A neutral palladium monovacancy (site 2 of 3) in Nb$_{2}$RuPd$_{5}$ in Pbam, no. 55 (32-site supercell, all Δμ = 0 relative to the elemental phases) was studied in rSCAN (remark: doubtful: it includes the strain energy of another functional's geometry), where its defect formation energy equals 2.09 eV.
A neutral vanadium monovacancy in V$_{3}$(PO$_{4}$)$_{2}$ in Pca2$_{1}$, no. 29 (at the V-rich extreme) was studied in r2SCAN+U, where its defect formation energy equals 1.57 eV.
Within DFT-HSE06, a neutral selenium monovacancy (site 2 of 3) in a sheet of ordered In$_{0.5}$Ga$_{0.5}$Se$_{0.75}$Te$_{0.25}$ (32-site supercell, all Δμ = 0 relative to the elemental phases) (remark: doubtful: it includes the strain energy of another functional's geometry) is found to have a defect formation energy of 2.41 eV.
Within DFT-r2SCAN, a neutral nitrogen monovacancy in Zr$_{3}$CN in R3m, no. 160 (35-site supercell, all Δμ = 0 relative to the elemental phases) is found to have a defect formation energy of 3.87 eV.